1. LaAuAl [Imm2]: DFT (r2SCAN) calculated electronic band gap 0.0 eV
2. C$_{20}$H$_{16}$Br$_2$ [P$\bar{1}$]: r2SCAN+D4 CBM effective mass 1.62 mₑ